[Boltzmann equation in r²SCAN+U, with Mg's mass set to 58.7] Cu2MgSiO5 [C2/m], temperature: 300, mass of: Mg, mass: 58.7 (remark: without scattering by spins): lattice thermal conductivity along b at 300 K by the Boltzmann equation in r2SCAN+U, with one element's mass changed = 5.48 W/(m K), lattice thermal conductivity along c at 300 K by the Boltzmann equation in r2SCAN+U, with one element's mass changed = 9.35 W/(m K)
[Boltzmann equation in r²SCAN+U, with V's mass set to 24.3] VO [Pmmn], temperature: 300, mass of: V, mass: 24.3 (remark: without scattering by spins): lattice thermal conductivity along b at 300 K by the Boltzmann equation in r2SCAN+U, with one element's mass changed = 103.64 W/(m K), lattice thermal conductivity along c at 300 K by the Boltzmann equation in r2SCAN+U, with one element's mass changed = 92.75 W/(m K)